According to r²SCAN+rVV10, Na2(BH4)Br (100) in I41/a has a surface semilocal ionisation energy of 6.80 eV and a surface semilocal electron affinity of 0.65 eV. At the r²SCAN+rVV10 level, Ga4O5F2 (100) in C2/m shows a surface semilocal ionisation energy of 7.97 eV and a surface semilocal electron affinity of 4.78 eV.